DFT results

At the r2SCAN+rVV10 level, CaHfSb [P4/nmm] (remark: metallic, and in good metals electrons carry most of the heat) shows a κ_e at 300 K (Wiedemann–Franz, r2SCAN) of 29 W/(m K), a Pugh ratio (K/G) of 1.67, a longitudinal acoustic velocity of 4.13 km/s, a S-wave velocity V_S of 2.39 km/s, a Debye-averaged speed of sound of 2.65 km/s, a Debye temperature (Θ_D) of 267 K and a minimum lattice contribution to the thermal conductivity of 0.57 W/(m K).